* Na2Mg2BiP [#99]: r2SCAN shifted to the HSE06 gap+SOC index of refraction at 589 nm for light polarized perpendicular to the c-axis 3.51, refractive index for 589 nm light polarised parallel to the c-axis 3.31
* aluminium monosulfide [#44]: r2SCAN shifted to the HSE06 gap refractive index at 589 nm for light polarized along a 2.40, refractive index n along [010] at λ = 589 nm 2.44, refractive index for 589 nm light polarised parallel to the c-axis 2.44
* TlHgIrF6 [#163]: r2SCAN shifted to the HSE06 gap index of refraction at 589 nm for light polarized perpendicular to the c-axis 2.34, refractive index for 589 nm light polarised parallel to the c-axis 1.74
* KUTaO6 [#74]: r2SCAN shifted to the HSE06 gap+SOC refractive index at 589 nm for light polarized along a 2.02, refractive index n along [010] at λ = 589 nm 2.02, refractive index for 589 nm light polarised parallel to the c-axis 2.00
* Cs3KTe2O8 [#164]: r2SCAN shifted to the HSE06 gap index of refraction at 589 nm for light polarized perpendicular to the c-axis 1.68, refractive index for 589 nm light polarised parallel to the c-axis 1.72
* Rb3Ca2I2Cl5 [#139]: r2SCAN shifted to the HSE06 gap+SOC index of refraction at 589 nm for light polarized perpendicular to the c-axis 1.72, refractive index for 589 nm light polarised parallel to the c-axis 1.75
* K2GeTe4 [#14]: r2SCAN+rVV10 shifted to the HSE06 gap refractive index n at 19° from [100] (λ = 589 nm) 2.99, n (λ = 589 nm, E at 33° to c) 3.50, refractive index n along [010] at λ = 589 nm 3.50
* LiCa2CuN2 [#136]: r2SCAN shifted to the HSE06 gap index of refraction at 589 nm for light polarized perpendicular to the c-axis 2.98, refractive index for 589 nm light polarised parallel to the c-axis 2.62
* CaV2O4 [#1]: r2SCAN+U shifted to the HSE06 gap n(589 nm) at 29° from the b axis 2.12, refractive index n at 41° from [100] (λ = 589 nm) 2.14, n (λ = 589 nm, E at 44° to c) 2.20
* SnNbO4 [#8]: r2SCAN shifted to the HSE06 gap refractive index n at 36° from [100] (λ = 589 nm) 2.47, n (λ = 589 nm, E at 33° to c) 2.50, refractive index n along [010] at λ = 589 nm 2.51
* HfV2F8 [C2/m]: r2SCAN+U shifted to the HSE06 gap refractive index (589 nm, nearly ⊥ ab plane) 1.55, refractive index n along [010] at λ = 589 nm 1.59, refractive index n at 4° from [100] (λ = 589 nm) 1.60
* MgSnVCl6 [#163]: r2SCAN+U shifted to the HSE06 gap index of refraction at 589 nm for light polarized perpendicular to the c-axis 2.00, refractive index for 589 nm light polarised parallel to the c-axis 2.01